Calculated properties

According to PBE, RhRu in Pm3̄m has a unit cell volume (Z = 1) of 28.86 Å³ and a volume per atom of 14.43 Å³.
At the PBEsol level, AuGaHf in P6̄m2 (remark: doubtful: the cell's symmetry or starting geometry may have kept it from a lower structure) shows a unit cell volume (6 atoms) of 104.8 Å³.
At the r2SCAN+rVV10 level, FeIn₂Se₆Si in P1 shows a unit cell volume of 522.2 Å³ and a number of atoms in the cell of 20.
According to HSE06, Fe₂NiZr₃ in I4/mmm (remark: doubtful) has a unit cell volume (24 atoms) of 414.0 Å³.
According to PET-OMat-S+D3(BJ) (machine-learned potential), Cl₆Cs₂LiSb in Fm3̄m has a unit cell volume (Z = 4) of 1148 Å³.
According to HISS, Al₅Co₄InNi₂ in I4/mmm has a unit cell volume of 282.7 Å³ and a number of formula units Z of 2.
According to PET-OMAD-S (machine-learned potential), La2Sc2Si3 in P-6m2 has a unit cell volume (Z = 1) of 195.8 Å³.
According to PBEsol, SrPbSn2O6 in P4/mmm has a unit cell volume of 134.8 Å³ and a number of formula units Z of 1.